According to r²SCAN, Ca2Mg3Ga4 (Cmce) has a ΔE_hull of 83 meV/atom, a cohesive energy Ec of 2.61 eV/atom, a DOS at the Fermi level of 0.37 per eV per atom, an unrenormalised electronic heat capacity coefficient of 7.83 mJ/(mol K²) and a crystal density of 3.63 g cm⁻³. At the r²SCAN level, La2PdAl4Ge2 (I4/mmm) shows a ΔE_hull of 36 meV/atom, a cohesive energy Ec of 4.52 eV/atom, a DOS at the Fermi level of 0.46 per eV per atom, an unrenormalised electronic heat capacity coefficient of 9.72 mJ/(mol K²) and a crystal density of 5.59 g cm⁻³. At the r²SCAN level, YNiCuZn (R3m) shows a ΔE_hull of 50 meV/atom, a cohesive energy Ec of 3.84 eV/atom, a DOS at the Fermi level of 0.56 per eV per atom, an unrenormalised electronic heat capacity coefficient of 5.32 mJ/(mol K²) and a crystal density of 6.81 g cm⁻³. At the r²SCAN level, YIr3Zn2 (P6/mmm) shows a ΔE_hull of 126 meV/atom, a cohesive energy Ec of 5.20 eV/atom, a DOS at the Fermi level of 0.77 per eV per atom, an unrenormalised electronic heat capacity coefficient of 10.86 mJ/(mol K²), a crystal density of 13.14 g cm⁻³ and a formation energy with SOC of -0.468 eV/atom. At the r²SCAN level, Hf5Al (Cmmm) shows a ΔE_hull of 43 meV/atom, a cohesive energy Ec of 6.03 eV/atom, a DOS at the Fermi level of 0.97 per eV per atom, an unrenormalised electronic heat capacity coefficient of 13.68 mJ/(mol K²), a crystal density of 12.11 g cm⁻³ and a formation energy with SOC of -0.130 eV/atom. At the r²SCAN level, Y2CoNiZn (Imm2) shows a ΔE_hull of 41 meV/atom, a cohesive energy Ec of 4.11 eV/atom, a DOS at the Fermi level of 0.55 per eV per atom, an unrenormalised electronic heat capacity coefficient of 6.45 mJ/(mol K²) and a crystal density of 6.51 g cm⁻³. According to r2SCAN+rVV10, Sr2PdCu (R3m) has a ΔE_hull of 22 meV/atom, a cohesive energy Ec of 3.43 eV/atom, a DOS at the Fermi level of 0.66 per eV per atom, an unrenormalised electronic heat capacity coefficient of 6.24 mJ/(mol K²) and a crystal density of 4.53 g cm⁻³. At the r²SCAN level, Zr5Nb (P-62m) shows a ΔE_hull of 106 meV/atom, a cohesive energy Ec of 5.71 eV/atom, a DOS at the Fermi level of 1.30 per eV per atom, an unrenormalised electronic heat capacity coefficient of 18.42 mJ/(mol K²) and a crystal density of 6.75 g cm⁻³. According to r²SCAN, CaRhSi2 (Cmcm) has a ΔE_hull of 38 meV/atom, a cohesive energy Ec of 4.99 eV/atom, a DOS at the Fermi level of 0.39 per eV per atom, an unrenormalised electronic heat capacity coefficient of 3.64 mJ/(mol K²) and a crystal density of 4.55 g cm⁻³. According to r²SCAN, Mo4Cr3 (I4/mmm) has a ΔE_hull of 144 meV/atom, a cohesive energy Ec of 4.57 eV/atom, a DOS at the Fermi level of 0.28 per eV per atom, an unrenormalised electronic heat capacity coefficient of 4.62 mJ/(mol K²) and a crystal density of 8.88 g cm⁻³. At the r²SCAN level, Sc8FeGa3 (P63mc) shows a ΔE_hull of 6 meV/atom, a cohesive energy Ec of 4.21 eV/atom, a DOS at the Fermi level of 0.67 per eV per atom, an unrenormalised electronic heat capacity coefficient of 18.8 mJ/(mol K²) and a crystal density of 4.28 g cm⁻³. At the r²SCAN level, ScHf3S6 (C2/m) shows a ΔE_hull of 16 meV/atom, a cohesive energy Ec of 5.95 eV/atom, a DOS at the Fermi level of 0.47 per eV per atom, an unrenormalised electronic heat capacity coefficient of 11.0 mJ/(mol K²), a crystal density of 6.41 g cm⁻³ and a formation energy with SOC of -1.863 eV/atom. According to r²SCAN, CrCoP2 (P21/m) has a ΔE_hull of 58 meV/atom, a cohesive energy Ec of 4.23 eV/atom, a DOS at the Fermi level of 0.54 per eV per atom, an unrenormalised electronic heat capacity coefficient of 5.08 mJ/(mol K²) and a crystal density of 5.55 g cm⁻³. According to r²SCAN, Ti2Rh5Ir (Amm2) has a ΔE_hull of 27 meV/atom, a cohesive energy Ec of 6.13 eV/atom, a DOS at the Fermi level of 0.73 per eV per atom, an unrenormalised electronic heat capacity coefficient of 13.76 mJ/(mol K²), a crystal density of 11.86 g cm⁻³ and a formation energy with SOC of -0.663 eV/atom. At the r²SCAN level, Y2Pt3ZnGa4 (P-4m2) shows a ΔE_hull of 24 meV/atom, a cohesive energy Ec of 4.74 eV/atom, a DOS at the Fermi level of 0.53 per eV per atom, an unrenormalised electronic heat capacity coefficient of 12.4 mJ/(mol K²), a crystal density of 10.04 g cm⁻³ and a formation energy with SOC of -0.918 eV/atom. At the r²SCAN level, Mg9ZnIn2 (P4/mmm) shows a ΔE_hull of 24 meV/atom, a cohesive energy Ec of 1.88 eV/atom, a DOS at the Fermi level of 0.39 per eV per atom, an unrenormalised electronic heat capacity coefficient of 11.0 mJ/(mol K²) and a crystal density of 3.33 g cm⁻³. At the r²SCAN level, Ba3Pd7Ga2 (R-3m) shows a ΔE_hull of 16 meV/atom, a cohesive energy Ec of 4.07 eV/atom, a DOS at the Fermi level of 0.32 per eV per atom, an unrenormalised electronic heat capacity coefficient of 9.1 mJ/(mol K²) and a crystal density of 8.69 g cm⁻³. At the r²SCAN level, CrFeNi6 (P4/mmm) shows a ΔE_hull of 20 meV/atom, a cohesive energy Ec of 4.56 eV/atom, a DOS at the Fermi level of 0.93 per eV per atom, an unrenormalised electronic heat capacity coefficient of 17.52 mJ/(mol K²) and a crystal density of 8.70 g cm⁻³. According to r²SCAN, SrFe4Sn6 (Fmm2) has a ΔE_hull of 159 meV/atom, a cohesive energy Ec of 3.64 eV/atom, a DOS at the Fermi level of 0.40 per eV per atom, an unrenormalised electronic heat capacity coefficient of 10.3 mJ/(mol K²), a crystal density of 7.20 g cm⁻³ and a formation energy with SOC of -0.005 eV/atom. According to r2SCAN+rVV10, HgMn4S8 (P-1) has a ΔE_hull of 52 meV/atom, a cohesive energy Ec of 3.72 eV/atom, a DOS at the Fermi level of 0.07 per eV per atom, an unrenormalised electronic heat capacity coefficient of 2.2 mJ/(mol K²), a crystal density of 4.21 g cm⁻³ and a formation energy with SOC of -0.709 eV/atom. According to r²SCAN, SrPdAl5 (P4/mmm) has a ΔE_hull of 173 meV/atom, a cohesive energy Ec of 3.70 eV/atom, a DOS at the Fermi level of 0.26 per eV per atom, an unrenormalised electronic heat capacity coefficient of 4.20 mJ/(mol K²) and a crystal density of 4.00 g cm⁻³. According to r²SCAN, ScPd2AgGa2 (P-3m1) has a ΔE_hull of 64 meV/atom, a cohesive energy Ec of 4.07 eV/atom, a DOS at the Fermi level of 0.42 per eV per atom, an unrenormalised electronic heat capacity coefficient of 5.94 mJ/(mol K²) and a crystal density of 8.55 g cm⁻³. According to r²SCAN, CaRhGa4 (Pmma) has a ΔE_hull of 38 meV/atom, a cohesive energy Ec of 3.73 eV/atom, a DOS at the Fermi level of 0.21 per eV per atom, an unrenormalised electronic heat capacity coefficient of 3.00 mJ/(mol K²) and a crystal density of 6.47 g cm⁻³. According to r²SCAN, Sc3Hf2Zr3 (Immm) has a ΔE_hull of 89 meV/atom, a cohesive energy Ec of 5.16 eV/atom, a DOS at the Fermi level of 1.50 per eV per atom, an unrenormalised electronic heat capacity coefficient of 28.32 mJ/(mol K²), a crystal density of 6.81 g cm⁻³ and a formation energy with SOC of 0.067 eV/atom.